crystal; symmetry; case; functional; remark; result
LiBaP; P63/mmc; -; r2SCAN+rVV10; -; "1D u_rms(Li) at 0 K 0.091 Å; 1D u_rms(Ba) at 0 K 0.041 Å; 1D u_rms(P) at 0 K 0.057 Å"
Mg4SnC2Sb; P-6m2; -; DFT (LDA); -; atomic volume 17.3 Å3/atom
α-Al2O3; R-3c; Cl on O's site next to Cl on O's site; hybrid DFT (HSE06); the host may rearrange around Cl_O(-1); binding energy for Cl_O^{-} + Cl_O^{+} ⇌ (Cl_O-Cl_O)^{0} (> 0 is attractive) 1.53 eV
bixbyite In2O3; Ia-3; interstitial hydrogen adjacent to an indium vacancy (H_i–V_In); hybrid DFT (HSE06); the host may rearrange around v_In–H_i(+2); total magnetic moment in charge state +2 2 μB
diamond cubic Si; -; substitutional zinc adjacent to substitutional indium (Zn_Si–In_Si); hybrid DFT (HSE06); -; "acceptor ionization energy (0/-) 0.26 eV; (0/-) level's depth below the conduction band minimum 0.88 eV"
(SeBr3)(IBr2); P-1; -; r2SCAN+rVV10; -; atomic volume 35.0 Å3/atom
AgTaF6; R-3; -; hybrid DFT (HSE06); -; calculated energy gap 5.42 eV
Li4BiMnO6; C2; -; r2SCAN+U; -; unsigned on-site spin magnetic moment (Mn, w/ SOC) 3.33 μB
Mg3Nb6O11; P-3m1; +1.5% isotropic strain within the (10-10) plane; DFT (LDA); -; calculated energy gap 0.00 eV
Zr6C3O2; C2/m; -; DFT (r2SCAN); -; elastic constant C46 0.0 GPa
CeAl(BO3)2; R-3; -; r2SCAN+U; -; magnetic polarization J 0.11 T
Ag2Au6In; C2/m; -; DFT (r2SCAN); -; "mean Bader basin volume V_Bader of Ag 15.8 Å^3; mean Bader basin volume V_Bader of Au 18.9 Å^3; mean Bader basin volume V_Bader of In 15.8 Å^3"
RbCuScBr6; P1; -; r2SCAN+rVV10 shifted to the HSE06 gap; -; "long-wavelength limit of the optical refractive index n∞ 1.96; electronic dielectric constant 3.84; index of refraction n for 589 nm light 2.54; Δn (long-wavelength limit) 0.161; refractive-index anisotropy at 589 nm 0.837; threshold energy for direct absorption of 1 per micrometer 2.10 eV"
MnVO4; Pc; -; r2SCAN+U shifted to the HSE06 gap; -; "calculated onset–gap separation (E_onset − E_gap) 0.14 eV; threshold energy for direct absorption of 10 per micrometer 2.13 eV; direct absorption coefficient at 589 nm 6.2 per μm; ideal solar cell efficiency for a 0.5 μm thick absorber with direct absorption only 22.3 %"
C18H12Br2N2Pd; P-1; -; r2SCAN+rVV10; -; "density of states effective mass for electrons 6.2 m_0; electron effective density of states (Nc) at 300 K 3.9e+20 per cm³; gap to the next-higher conduction band 0.09 eV; effective hole mass 12 m_0; density-of-states mass md* for holes 8.5 m_0; VB effective density of states at 300 K 6.2e+20 per cm³"
AgCd2CoF8; Cmmm; -; r2SCAN+U; -; atomic volume 14.2 Å3/atom
BaAgF4; I4/mcm; -; hybrid DFT (HSE06); -; max. abs. magnetic moment per Ag atom (within atomic spheres) 0.62 μB
Mg4Zn7O11; Cc; -; DFT (r2SCAN); -; net magnetic moment μ 0.00 Bohr magnetons per atom
Zr3Ga2; P4/mbm; (100) surface, a half-occupied layer of Zr termination above Ga; DFT (r2SCAN); -; tensile surface stress τ averaged over in-plane directions 1.0 N/m
Ni5SnSe2; I4/mmm; -; r2SCAN+rVV10; -; "E_exf 29.6 meV/Å²; exfoliation energy 50 meV atom⁻¹; monolayer density of states at the Fermi level 0.41 per eV per atom; work function of the layer 4.87 eV; vertical distance between the top and bottom atoms of a layer 6.53 Å"
Y2Ti4Al3C3; C2/c; -; DFT (r2SCAN); -; "Drude plasma energy ħΩ_p 2.42 eV; rms band velocity at the Fermi level 3.04 ×10⁵ m/s; electrical resistivity times electron MFP 26.3 ×10⁻¹⁶ Ω m²; lowest Drude plasma frequency 1.37 eV; maximum plasma frequency 2.87 eV; ρλ along the most favorable axis 18.9 ×10⁻¹⁶ Ω m²"
Bi4GeTe6S; P-3m1; -; r2SCAN+rVV10; -; "frequency of the highest phonon mode 225 cm-1; highest longitudinal-optic mode frequency at the Brillouin zone centre 225 cm-1; average phonon frequency ⟨ω⟩ 91 cm-1; Debye temperature from the mean lattice vibrational frequency 175 K; width of the largest phonon bandgap 0 cm-1; ZPE 17.0 meV atom⁻¹"
Sc2GaSi2; P4/mbm; -; DFT (r2SCAN); -; atomic volume 17.3 Å3/atom
Sr3Mg2Ag4; C2/m; -; DFT (r2SCAN); -; "elastic constant C44 19.2 GPa; elastic constant C55 13.3 GPa; elastic constant C66 15.4 GPa; elastic constant C15 0.5 GPa; elastic constant C25 3.6 GPa; elastic constant C35 0.3 GPa"